{"compound": "ScGaN2 (scandium gallium nitride)", "space_group": "P3m1", "method": "PET-OMAD-S (machine-learned potential)", "cell volume V [Å³]": 123.4, "number of formula units Z": 3, "volume per atom [Å³]": 10.29}
{"compound": "Co2FeRhSe6 (cobalt iron rhodium selenide)", "space_group": "R3", "method": "r²SCAN", "cell volume V (hexagonal axes, Z = 3) [Å³]": 521.1}
{"compound": "cuprite-type Ag2O", "space_group": "Pn-3m", "method": "r2SCAN+rVV10", "cell volume V [Å³]": 105.7, "number of formula units Z": 2}
{"compound": "ZrSi5N8", "space_group": "R-3m", "method": "r²SCAN", "cell volume V (hexagonal axes) [Å³]": 387.7, "number of atoms in the cell": 42}